First-principles data

| Formula | Space group | Method | Result |
|---|---|---|---|
| ordered InSe₀.₇₅S₀.₂₅ | #156 | PBE+D3(BJ) | unit-cell volume (8 atoms) 228.3 Å³ |
| AuAlS₂ | #122 | HSE06 | unit-cell volume 333.4 Å³; number of atoms in the cell 16 |
| MnFe₂Se₄ | #12 | r²SCAN | unit-cell volume (14 atoms) 299.2 Å³ |
| GdICl₂ | #12 | r²SCAN+rVV10 | unit-cell volume 563.2 Å³; number of formula units Z 4 |
| Ca₁₂Al₁₄O₃₃ | #82 | r²SCAN | unit-cell volume (Z = 2) 1715 Å³ |
| Ir₃In | #221 | HSE06 | unit-cell volume (4 atoms) 61.12 Å³ |
| A15 V₃Sn | - | r²SCAN | unit-cell volume 127.7 Å³; number of atoms in the cell 8 |
| CsFeSi₂O₆ | #1 | r²SCAN+U | unit-cell volume 321.6 Å³; number of atoms in the cell 20 |